Within r2SCAN meta-GGA, LaPt3Ge [Cmcm] (remark: metallic, and in good metals electrons carry most of the heat) is found to have a bulk over shear modulus of 4.48, a longitudinal sound speed of 3.85 km/s, a transverse sound speed of 1.60 km/s, a mean sound speed of 1.81 km/s, a Debye temperature of 200 K and a minimum lattice thermal conductivity of 0.54 W/(m K).
Ga5IrSi3O15 [P21/m] (carriers: electrons) was studied in HSE06 hybrid DFT, where its electron mass in HSE06, in the lightest direction equals 0.36 mₑ, its electron mass in HSE06, in the heaviest direction equals 0.45 mₑ, its assured density-of-states mass of the electrons in HSE06 equals 0.40 mₑ, its complexity factor of the electrons in HSE06 equals 1, its assured complexity factor of the electrons in HSE06 equals 1 and its least vertical distance from the electrons' band to the next, near its edge, in HSE06 equals 0.86 eV.
Ca2AsBr [C2/c] was studied in r2SCAN+rVV10, where its energy above hull equals 0.0 meV/atom, its cohesive energy equals 4.06 eV/atom and its density equals 3.56 g/cm³.
Within r2SCAN+rVV10, CsSm2CuSe4 [Cmcm] (evaluated at temperature T = 300 K) is found to have a frequency below which heat is carried (50%) of 36 cm-1 and a frequency below which heat is carried (90%) of 77 cm-1.
Within MS-PBEl, TiNi3 [Pmmn] (at 10 gigapascals) is found to have a calculated band gap of 0.00 eV.
Within r2SCAN meta-GGA, NiZn8 [I4/mmm] is found to have a mean Bader charge (Ni) of -0.28 e and a mean Bader charge (Zn) of 0.04 e.
An isolated sheet of Bi2Sb2S3Te3 was studied in DFT (PBEsol), where its ionization energy equals 5.27 eV.
Within BLYP, TaNbO5 [Pm] (at 5 gigapascals) is found to have a volume of 14.1 Å³ per atom.
Eu2(CN2)Br2 [C2/m] was studied in r2SCAN meta-GGA, where its volume equals 22.3 Å³ per atom.
Within r2SCAN meta-GGA, Ni4Cu [Immm] is found to have a magnetisation of 0.58 T and a spin polarisation at Fermi level of -69 %.
Within HSE06 hybrid DFT, KAgSn2Br6 [P1] is found to have a calculated least direct gap of 3.18 eV, a calculated band gap with spin-orbit coupling of 3.06 eV and a calculated least direct gap with spin-orbit coupling of 3.07 eV.
Within r2SCAN meta-GGA, the (001) face of Bi2NiO6 [P42/mnm] (outermost layer half a layer of NiO2, subsurface BiO2) is found to have an outer atoms move out from slab middle (Ni) of -0.18 Å.
Within HSE06 hybrid DFT, Sn substituting for Te in TeO3 [R-3c] (1 in 8) is found to have a substitution energy of 3.02 eV.
Within DD-RSH-CAM, a P antisite on the S site in CuIn2PS2 [I-4m2] (remark: further charges may be stable) is found to have a transition level above valence band (0/-1) of 0.95 eV and a transition level below conduction band (0/-1) of 0.40 eV.
Within r2SCAN with spin–orbit coupling, n-type carriers in YbPo [Fm-3m] (remark: The undoped crystal's own electrons and holes change the coefficient by 10 μV/K or more up to 10²⁰ per cm³ at 300 K, up to 10²¹ at 600 K and up to 10²¹ at 900 K, and the second set's often at heavier doping and lower temperature too. Those values hang on the overlap, and on giving electrons and holes the same relaxation time. r2SCAN can close a real gap. HSE06 gives these bands a gap of 0.45 eV) is found to have a Seebeck coefficient at 900 K (doping 1e+18 per cm³) of -78 μV/K, a Seebeck coefficient at 900 K (doping 1e+19 per cm³) of -78 μV/K, a Seebeck coefficient at 900 K (doping 1e+20 per cm³) of -77 μV/K and a Seebeck coefficient at 900 K (doping 1e+21 per cm³) of -69 μV/K.
Within HSE06 with spin–orbit coupling, n-type carriers in Ag2SO4 [I-42m] is found to have a Seebeck coefficient at 600 K (doping 1e+18 per cm³) of -497 μV/K, a Seebeck coefficient at 600 K (doping 1e+19 per cm³) of -301 μV/K and a Seebeck coefficient at 600 K (doping 1e+20 per cm³) of -126 μV/K.